Calculated properties

Formula  Symmetry  System  Method  Remark  Result
rutile TiO2  P4_2/mnm  H_i-Ga_Ti associate  HSE06  sensitive to the host's soft mode  complex binding energy (energy released on pairing) for Fermi level at the host's own trapped hole's level -0.05 eV; complex binding energy (energy released on pairing) for Fermi energy at mid-gap 0.11 eV; complex binding energy (energy released on pairing) for Fermi level at the host's own trapped electron's level 0.12 eV; complex binding energy (energy released on pairing) for neutral pair from neutral constituents 2.98 eV
CsRbAu2S4  P4/m  -  PBEsol  -  VRH shear modulus G 12.77 GPa; Young's modulus E in the Hill approximation 32.90 GPa; largest normal-mode wavenumber at the simulation cell's Brillouin-zone center 327.3 cm-1; alloy formation enthalpy from the P4/mbm parent compounds RbAuS2 and CsAuS2 1.279 meV per atom; Hill-averaged Poisson ratio 0.288; polycrystalline longitudinal elastic wave velocity vl 2.764 km/s
KAg3Cl4  I-42m  -  r²SCAN+rVV10 shifted to the HSE06 gap  -  calculated offset of the absorption onset above the band gap 1.06 eV; energy at which direct absorption first reaches 10 per micrometre 4.58 eV; coefficient of direct absorption for 589 nm light 0.00 per μm; theoretical maximum power conversion efficiency of a 0.5 μm thick solar cell from direct absorption 1.5 %
KScO2  R-3m  conduction-band electrons  HSE06 with spin–orbit coupling  -  maximum PF/τ at 300 K 12 ×10¹⁰ W/(m K² s); maximum PF/τ at 600 K 34 ×10¹⁰ W/(m K² s); maximum PF/τ at 900 K 61 ×10¹⁰ W/(m K² s)
AsSeCl  P21/m  sheet, 1 layer  rev-vdW-DF2  -  cleavage energy 0.25 J m⁻²
Y3ZrPt12  P4/mmm  -  r2SCAN  -  real dielectric function ε1(633 nm) 24; imaginary relative permittivity (2nk) at 633 nm 29
Hf2GaSb3  P-4m2  under an applied pressure of 4.5 GPa  r2SCAN  -  density of states N(E) averaged over approximately EF ± 0.2 eV 0.322 states/eV per atom
LaCo2Cu  Pmmn  -  r2SCAN  -  average QTAIM atomic volume of La 24.2 Å³; average QTAIM atomic volume of Co 15.8 Å³; average QTAIM atomic volume of Cu 17.0 Å³
CsLi2(OH)3  P2_1/m  p-type transport  HSE06 with spin–orbit coupling  The holes are so heavy that they may hop rather than move in bands, which the calculation assumes  S at carrier concentration 1e+18 cm⁻³ and T = 600 K 846 μV/K; S at carrier concentration 1e+19 cm⁻³ and T = 600 K 647 μV/K; S at carrier concentration 1e+20 cm⁻³ and T = 600 K 449 μV/K; S at carrier concentration 1e+21 cm⁻³ and T = 600 K 254 μV/K
Tl2O  R-3m  isolated sheet, 2-layer  LDA  -  cleavage energy 0.34 J m⁻²
Tl2MgSnTe4  P4/nbm  -  G0W0 with spin-orbit coupling  -  calculated E_gap 0.61 eV
GeNbO4  C2/m  -  r²SCAN+rVV10  -  calculated E_gap 0.75 eV
C14H11LiO4  P-1  -  r²SCAN+rVV10  -  first-order pressure coefficient of the electronic gap -156 meV/GPa; calculated dE_g/d ln V 1.77 eV; calculated direct band gap deformation potential ∂Eg,dir/∂ln V 1.58 eV; hydrostatic bulk modulus 11.3 GPa
B2CN  Pmma  -  G0W0@r²SCAN  -  G0W0 quasiparticle lifetime of electrons 2 eV above the Fermi level 2.9 fs; electron inelastic mean free path λ at 2 eV in the G0W0 approximation 3.0 nm; electron inelastic mean free path λ at 5 eV in the G0W0 approximation 1.5 nm; G0W0 quasiparticle lifetime of holes 2 eV below the Fermi level 7.0 fs; G0W0 hole inelastic mean free path at 2 eV 4.0 nm
NaInGe2O6 pyroxene  -  -  GW (G0W0@r²SCAN)  -  calculated E_gap 5.31 eV
LaCuPF  P4/nmm  -  r2SCAN  -  Vzz(La) 2.15 ×10²¹ V/m²; electric field gradient asymmetry η at the lanthanum nucleus 0.00; magnitude of e²qQ/h at the La site 10.7 MHz; highest pure quadrupole resonance frequency of lanthanum 2.30 MHz; Vzz(Cu) 0.25 ×10²¹ V/m²; electric field gradient asymmetry η at the copper nucleus 0.00
InAl3P3Sb  R3m  (11-20) surface, 8.1 Å film  HSEsol  -  calculated minimum direct band gap 1.887 eV
NaMoSbO5  P2_1/c  -  r2SCAN  -  hole effective mass along the c axis 4.2 mₑ; hole eff. mass (b direction) 6.6 mₑ; mh* (⊥ bc plane) 17 mₑ
Pb7V4O8F18  P21/c  -  r2SCAN  -  energy above the convex hull 0.0 meV per atom; E_coh 4.71 eV/atom; mass density 6.86 g/cc; heat of formation with spin-orbit effects included -2.556 eV/atom
BaGa2Te4  P4/nbm  for T = 300 K  r²SCAN+rVV10  -  lattice thermal conductivity κL of an individual 100 nm crystallite along the a axis 1.0 W/m·K; phonon thermal conductivity in the b direction inside one 100 nm grain 1.0 W/m·K; lattice contribution to the thermal conductivity along c within one grain of size 100 nm 1.8 W/m·K
Rb3K3OTe2  Fmm2  -  PBEsol  -  bulk modulus 13 GPa
LaPt2In2  I4/mmm  -  r2SCAN  -  n(La 5d) per atom summed over filled states 1.9; lanthanum 5d band centre (filled states only, Fermi level at zero) -2.61 eV; n(La 4f) per atom summed over filled states 0.2; lanthanum 4f band centre (filled states only, Fermi level at zero) -1.95 eV; n(Pt 5d) per atom summed over filled states 9.0; platinum 5d band centre (filled states only, Fermi level at zero) -3.32 eV
NiAgSn2  P21/m  -3% uniaxial strain along [010]  PBEsol  -  V/N 18.6 Å³/atom
SrGa4Al8O19  P6_3/mmc  -  r2SCAN  -  mass density 4.80 g/cc; E_coh 5.95 eV/atom